According to r2SCAN meta-GGA, TiNi₅Sb (titanium nickel antimonide) (P4/mmm) (cell parameters taken from TiPd₅Sb) has a mean distance to the closest neighbouring atom of 2.646 Å and a mean distance between the Ni site and its first-shell neighbors of 2.719 Å.